Calculated properties

RPA on RPBE's orbitals, for r2SCAN's lowest face predicts that Ca2Cu2Ga (Immm) has an E_surf (RPA) of 0.85 J/m2.